r²SCAN gives W3Cr2 [P4/mmm] a density of electronic states at ε_F of 0.45 per eV per atom.
r²SCAN gives the Mg3RhPd2(0 0 1) surface [P4/mmm, tetragonal] (Pd-terminated, with Mg beneath and, on the other side, Mg-terminated, with Rh beneath) a mean E_surf of 1.49 J m-2 and a mean surface stress (f_xx + f_yy)/2 (tension positive) of 0.9 N/m.